crystal & space group & method & result \\
\hline
cubic PdP$_2$ & Pa$\bar{3}$, no. 205 & DFT-r2SCAN & volume of the conventional unit cell 189.2 Å³; number of atoms in the cell 12 \\
Hf2ReS3Se3 & Cm & HSE06+D3(BJ) & volume of the unit cell (Z = 2) 366.6 Å³ \\
Ag4In3Sb & Cmmm & DFT-PBEsol & unit-cell volume 353.5 Å³; number of formula units Z 2 \\
monoclinic Ag$_2$HgSnOTe$_3$ & Cm, no. 8 & DFT-PBEsol & unit cell volume 439.1 Å³; number of formula units Z 2; volume per atom 27.45 Å³ \\